Calculated properties

Calculations on TaNbW (#12) with r²SCAN yield a total DOS at the Fermi energy calculated with SOC of 0.92 per eV per atom and a cohesive energy with SOC of 7.20 eV per atom.